DFT (r2SCAN) predicts that AlZnHf4 in C2/m has a bare Drude plasma energy of 3.96 eV, a lowest bare plasma energy over all polarisations of 2.66 eV, an energy of the lowest-lying plasmon of 16.46 eV, an opaque-surface solar absorptance α_sol of 45 %, a luminous transmittance of a 10 nm thick film of 17 % and a width of the photon-energy range with hyperbolic dispersion of 0.00 eV.
DFT (r2SCAN) gives AlIrCoNb in F-43m an interband ε_2 at 0.5 eV of 0.03, an interband ε_2 at 0.75 eV of 0.16, an interband ε_2 at 1 eV of 8.0, an interband ε_2 at 1.25 eV of 13, an interband ε_2 at 1.5 eV of 13 and an interband ε_2 at 2 eV of 26.
DFT (r2SCAN) gives V2Ag2O7 in Fdd2 an E_hull of 63 meV per atom, a crystal binding energy relative to isolated atoms of 4.80 eV per atom and a ρ of 4.52 g/cm3.
r²SCAN+rVV10 gives silver-silicon-antimony-selenium glass (24 at.% Ag, 10 at.% Si, 13 at.% Sb and 53 at.% Se) (remark: a learned potential made the glass) an electronic dielectric constant of 9.72 and an ε_static of 20.5.